First-principles data

DFT (r2SCAN) predicts that Mn3Co4Si (space group I4/mmm) has a log-log slope of magnetic moment versus volume of 0.25 and a K of 219 GPa. HSE12s predicts that BaLa2O4 (space group Cmcm) has a lowest zone-centre optic mode frequency (negative when imaginary) of 29.93 cm⁻¹. HSE06 + spin-orbit coupling gives positive charge carriers (holes) in Na3P3O6N3H3·H2O (space group C2) (remark: The holes are so heavy that they may hop rather than move in bands, which the calculation assumes) a S at carrier concentration 1e+18 cm⁻³ and T = 300 K of 734 μV/K, a S at carrier concentration 1e+19 cm⁻³ and T = 300 K of 535 μV/K, a S at carrier concentration 1e+20 cm⁻³ and T = 300 K of 336 μV/K and a S at carrier concentration 1e+21 cm⁻³ and T = 300 K of 127 μV/K. r²SCAN+rVV10 with HSE06 band edges predicts that Ga vacancy in β-GaSe (space group P63/mmc) (in the growth that favours it most) (remark: further charges may be stable) has a formation energy E_f of the defect with charge +1 for a Fermi level at the top of the valence band of 3.00 eV, a formation energy E_f of the defect with charge 0 for a Fermi level at the top of the valence band of 2.42 eV, a formation energy E_f of the defect with charge -1 for a Fermi level at the top of the valence band of 2.49 eV, a formation energy E_f of the defect with charge -2 for a Fermi level at the top of the valence band of 4.16 eV and a formation energy E_f of the defect with charge -3 for a Fermi level at the top of the valence band of 5.85 eV.